With PBE, we obtain for B2 CoFe (Pm-3m) a net moment per formula unit of 4.56 μB.
With r2SCAN+U, we obtain for rhombohedral Ni₃(O₂)₄ (R3̄, #148) a net moment per formula unit of 1.08 μB.
Calculations on rock-salt cadmium sulfide with HSE06 yield a net moment per formula unit of 0.00 μB.
With r2SCAN, we obtain for tetragonal Mg₆CuMnO₈ (P4/mmm, #123) a net moment per formula unit of 4.02 μB.
Calculations on monoclinic Mn₅PtAs₂ (C2, #5) with r2SCAN+rVV10 yield a net moment per formula unit of 0.00 μB.
With r2SCAN+rVV10, we obtain for double perovskite K₂AgSbCl₆ a net moment per formula unit of 0.00 μB.
Calculations on tetragonal CoAg₂Cu₂ (I4/mmm, #139) with r2SCAN (remark: another spin order may be lower) yield a net moment per formula unit of 1.77 μB.
With r2SCAN+U, we obtain for UNpCl6 (R-3) a net moment per formula unit of 7.00 μB.
Calculations on triclinic Ti₈Nb₃SbO₂₆ (P1, #1) with r2SCAN yield a net moment per formula unit of 0.00 μB.
With PBEsol, we obtain for Zr2FeCoNi2GaAl (Pmm2) a net moment per formula unit of 0.50 μB.
With r2SCAN, we obtain for cubic Nb₃As₂Se₅ (Pm3̄m, #221) a net moment per formula unit of 0.00 μB.
Calculations on cubic NdVO₃ (Pm3̄m, #221) with r2SCAN+rVV10 (remark: another spin order may be lower) yield a net moment per formula unit of 5.00 μB.